First-principles data

At the r2SCAN level, Gd₂Tl (P6₃/mmc) shows a nearest neighbours (Gd–Tl) of 3.15 Å and a nearest neighbours (Gd–Gd) of 3.38 Å. At the r²SCAN+rVV10 level, C₈H₆ClFO₃ (P2₁) shows a nearest neighbours (H–O) of 0.98 Å, a nearest neighbours (C–H) of 1.08 Å, a nearest neighbours (C–O) of 1.22 Å, a nearest neighbours (C–F) of 1.34 Å, a nearest neighbours (C–C) of 1.38 Å and a nearest neighbours (C–Cl) of 1.73 Å. According to r2SCAN, Pd₈In₂Sn (C2/m) has a nearest neighbours (Pd–Sn) of 2.69 Å and a nearest neighbours (Pd–In) of 2.70 Å. According to r²SCAN+U, K₂UBr₂Cl₄ (C2/m) has a nearest neighbours (U–Cl) of 2.62 Å, a nearest neighbours (U–Br) of 2.82 Å and a nearest neighbours (K–Cl) of 3.25 Å. At the r²SCAN+rVV10 level, Na₂TlGaSe₄ (I4̄2m) shows a nearest neighbours (Ga–Se) of 2.43 Å, a nearest neighbours (Tl–Se) of 2.68 Å and a nearest neighbours (Na–Se) of 3.16 Å. According to r2SCAN, Y2Mn2Ni15 (R-3m) has a nearest neighbours (Ni–Ni) of 2.38 Å, a nearest neighbours (Mn–Mn) of 2.49 Å and a nearest neighbours (Y–Ni) of 2.93 Å. According to r²SCAN+rVV10, La₆SiSb₂Te₃ (C2/m) has a nearest neighbours (La–Si) of 3.05 Å, a nearest neighbours (La–Sb) of 3.19 Å and a nearest neighbours (La–Te) of 3.25 Å. At the r2SCAN level, Y₃As₂P (Fddd) shows a nearest neighbours (Y–P) of 2.86 Å and a nearest neighbours (Y–As) of 2.89 Å. At the r²SCAN+rVV10 level, C2H6Cl4STe (P21/c) shows a nearest neighbours (C–H) of 1.09 Å, a nearest neighbours (C–S) of 1.80 Å and a nearest neighbours (Te–Cl) of 2.38 Å. At the r2SCAN level, Ti₆Pd₅Pt (Immm) shows a nearest neighbours (Ti–Pt) of 2.76 Å and a nearest neighbours (Ti–Pd) of 2.77 Å. At the r2SCAN level, Sc₂SnN (R3̄m) shows a nearest neighbours (Sc–N) of 2.24 Å and a nearest neighbours (Sc–Sn) of 3.08 Å. At the r2SCAN level, Tl₂SrCr₂O₈ (R3̄m) shows a nearest neighbours (Cr–O) of 1.63 Å, a nearest neighbours (Sr–O) of 2.59 Å and a nearest neighbours (Tl–O) of 2.66 Å. At the r²SCAN+rVV10 level, BaFe₂Se₃ (Pm) shows a nearest neighbours (Fe–Se) of 2.39 Å and a nearest neighbours (Ba–Se) of 3.39 Å. According to r2SCAN, Dy2O2(SO4) (C2/c) has a nearest neighbours (S–O) of 1.47 Å and a nearest neighbours (Dy–O) of 2.24 Å. According to r2SCAN, Ti₂NbCu (P4/mmm) has a nearest neighbours (Ti–Cu) of 2.72 Å and a nearest neighbours (Ti–Nb) of 2.77 Å. At the r2SCAN level, Pr₂ZrSe₅ (Pnma) shows a nearest neighbours (Zr–Se) of 2.67 Å and a nearest neighbours (Pr–Se) of 3.04 Å.